1. SiGe<sub>7</sub> (Amm2): DFT (PBEsol) volume of the conventional unit cell 382.4 Å³, number of formula units Z 2
2. lithium hydride LiH (F-43m): HSEsol volume of the conventional unit cell 76.88 Å³, number of atoms in the cell 8
3. Tl2MgRh3F12 (R-3m): r2SCAN meta-GGA volume of the conventional unit cell (hexagonal axes) 854.8 Å³, number of atoms in the cell 54, volume per atom 15.83 Å³
4. scandium zinc arsenide ScZn<sub>4</sub>As<sub>2</sub> (P4<sub>2</sub>/mnm): optPBE-vdW volume of the conventional unit cell 266.4 Å³, number of formula units Z 2, volume per atom 19.03 Å³
5. Na2Fe3O5 (P-3m1): r2SCAN+U volume of the conventional unit cell 216.6 Å³, number of formula units Z 2
6. InGaNAs (Pmc2<sub>1</sub>): DFT (PBEsol) volume of the conventional unit cell 147.9 Å³, number of formula units Z 2
7. Mn2Fe2Co (Cm): MEAM (force field) volume of the conventional unit cell 118.1 Å³, number of atoms in the cell 10, volume per atom 11.81 Å³
8. Sr-Ga-Sn compound Sr<sub>8</sub>GaSn<sub>2</sub> (C2/m): r2SCAN meta-GGA volume of the conventional unit cell 878.7 Å³, number of formula units Z 2, volume per atom 39.94 Å³
9. cesium rubidium arsenide CsRb<sub>2</sub>As (Fm-3m): SCAN+rVV10 volume of the conventional unit cell 609.2 Å³, number of atoms in the cell 16
10. K<sub>2</sub>ScTiAs<sub>2</sub>O (Immm): r2SCAN meta-GGA volume of the conventional unit cell 309.3 Å³, number of formula units Z 2
11. Ge2Se5 (C2221): r2SCAN+rVV10 volume of the conventional unit cell 1547 Å³, number of formula units Z 8
12. Cs<sub>2</sub>CuAsCl<sub>6</sub> (Fm-3m): HSE06 hybrid DFT volume of the conventional unit cell 1067 Å³, number of formula units Z 4, volume per atom 26.66 Å³